DFT results

According to r²SCAN+rVV10, tetragonal BiCaK [#129] has a unit cell volume (6 atoms) of 240.1 Å³ and a volume per atom of 40.01 Å³.
According to PW91, orthorhombic TiSi [#65] has a unit cell volume of 58.70 Å³ and a number of atoms in the cell of 4.
At the DFT (PBEsol) level, BePb3S3Se [R3m] shows a unit cell volume (hexagonal axes) of 540.9 Å³ and a number of atoms in the cell of 24.
According to DFT (r2SCAN), CsKPdH6 [F-43m] has a unit cell volume of 649.6 Å³, a number of formula units Z of 4 and a volume per atom of 18.05 Å³.
At the DFT (r2SCAN) level, GaNb3O9 [Pmma] shows a unit cell volume (26 atoms) of 314.9 Å³ and a volume per atom of 12.11 Å³.
According to DFT (r2SCAN), orthorhombic SbNbO4 [#65] has a unit cell volume (Z = 2) of 160.8 Å³.
At the DFT (PBEsol) level, hexagonal AlTi2N [#194] shows a unit cell volume of 103.0 Å³ and a number of formula units Z of 2.
At the r²SCAN+rVV10 level, Li2ZrS3 [C2/m] shows a unit cell volume (Z = 4) of 426.7 Å³.
At the DFT (r2SCAN) level, Ni4Pd4H [C2/m] shows a unit cell volume (18 atoms) of 213.5 Å³ and a volume per atom of 11.86 Å³.
At the PET-OMat-S (machine-learned potential) level, orthorhombic TiHfGe2O8 [#71] shows a unit cell volume of 258.5 Å³, a number of formula units Z of 2 and a volume per atom of 10.77 Å³.
According to DFT (PBEsol), KYHf2O6 [Amm2] has a unit cell volume of 271.2 Å³ and a number of formula units Z of 2.
At the DFT (PBE) level, tetragonal NbAlCa2O6 [#123] shows a unit cell volume of 118.3 Å³ and a number of atoms in the cell of 10.
At the DFT (PBEsol) level, tetragonal Ga2MgTe4 [#121] shows a unit cell volume of 436.1 Å³ and a number of formula units Z of 2.
At the DFT (r2SCAN) level, tetragonal Al3Ni4Ru2Ge3 [#139] shows a unit cell volume (Z = 2) of 298.1 Å³.
According to BEEF-vdW, tetragonal Ga5CoHf [#123] has a unit cell volume (Z = 1) of 115.1 Å³ and a volume per atom of 16.44 Å³.
At the DFT (PBEsol) level, orthorhombic Cd2HgS2Se [#44] shows a unit cell volume of 313.6 Å³ and a number of formula units Z of 2.